DFT results

[MACE-MPA-0 (machine-learned potential)] In₆GaBi in #123: unit cell volume = 216.6 Å³, number of atoms in the cell = 8
[HSE03] BaFeCoP₂ in #119: unit cell volume = 173.0 Å³, number of formula units Z = 2
[r²SCAN] PtFeO₂ in #166: unit cell volume (hexagonal axes) = 137.4 Å³, number of atoms in the cell = 12
[r²SCAN+rVV10] In₃SeF₇ in #156: unit cell volume (Z = 1) = 228.1 Å³, volume per atom = 20.74 Å³